Calculated properties

* tetratin triphosphide (R-3m): PBEsol + SOC superconducting Tc (mu* = 0.10) 1.0 K, superconducting Tc (mu* = 0.16) 0.18 K
* RbNa2NbO4 (I-42m): DFT-r2SCAN ΔE_hull 20 meV per atom, atomization energy per atom 4.98 eV/atom, ρ 3.57 g/cc